First-principles data

ZrTiVSe6 (space group Cm, no. 8) by r²SCAN+D3(BJ)-ATM (remark: another spin order may be lower) → net magnetic moment 1.26 μB per formula unit
K2Bi2Fe2O7 (space group P-3m1, no. 164) by PBE+U → net moment 0.00 μB/formula unit
Fe2Co (space group Fmmm, no. 69) by LDA (remark: another spin order may be lower) → net magnetic moment per f.u. 6.53 Bohr magnetons
Nd4Mg3Os2 (space group P2/m, no. 10) by r²SCAN (remark: 4f moments left out) → net magnetic moment per f.u. 0.00 Bohr magnetons
Li4B2O5 (space group Pca21, no. 29) by r²SCAN+rVV10 → magnetic moment 0.00 μB/formula unit
LiCrO2 (space group C2/m) by HSEsol → net magnetic moment 0.00 μB per formula unit
KNa2Nb2O4 (space group R-3m, no. 166) by r²SCAN → total magnetic moment per formula unit 0.00 μB
In2Ga4O9 (space group P63/mcm, no. 193) by r²SCAN → magnetic moment per formula unit 0.00 μB